First-principles data

crystal	space group	case	theory	remark	result
In2LaY	P4/mmm, #123	-	r2SCAN	-	ρλ product along the least favorable axis 24.6 ×10⁻¹⁶ Ω m²
Ag3Hg2In	P2/c, #13	-	PBEsol	-	bulk modulus B0 89 GPa
CuHf2LaN4	Cmcm, #63	oxygen substitutional on nitrogen (O_N), site 4c at 0 0.44 0.25	HSE06	further charges may be stable	(0/+) donor level above the valence band 1.01 eV; (0/+) donor level below the conduction band 0.00 eV
C3H14F5N	P-1	-	r2SCAN+rVV10	-	E above hull 66 meV/atom; cohesive energy 3.71 eV/atom; theoretical density 1.41 g/cm3